First-principles data

formula  space group  method  net moment per formula unit [μB]
I-type Ir2YbSi2  -  r2SCAN meta-GGA  0.2
Mn13Ge2  P-1  r2SCAN meta-GGA  0.00
MgCu3S8  C2/m  r2SCAN meta-GGA  0.00
ε-SnAg3  Pmmn  r2SCAN meta-GGA  0.00